DFT results

r2SCAN+rVV10 run on LaSe2 (space group P21/c) finished: unit-cell volume (12 atoms) = 311.6 Å³, volume per atom = 25.97 Å³